LiVO2(OH)2 (space group Fdd2) was studied in r2SCAN, where its volume of the unit cell equals 596.5 Å³ and its number of atoms in the cell equals 64.
Within r2SCAN+rVV10, CaC2-III (space group C2/m) is found to have a unit cell volume (Z = 4) of 191.5 Å³.
Within LDA, gillespite I (BaFeSi4O10) is found to have a unit cell volume (Z = 4) of 884.5 Å³ and a volume per atom of 13.82 Å³.
Within PBEsol+D3(BJ), Rb2KI3Br6 (space group C2/m) is found to have a unit cell volume of 790.0 Å³ and a number of formula units Z of 2.